KLiU2S5 [I4/mcm, no. 140] / r2SCAN / spacing between the uppermost valence band and the next one of like spin: 0.09 eV